## NaFeO₃ [Pnma]
DFT-PBE results
unit cell volume: 195.6 Å³
number of formula units Z: 4

## L12 Pt₃Zn [Pm-3m]
DFT-PBEsol results
cell volume V: 58.21 Å³
number of formula units Z: 1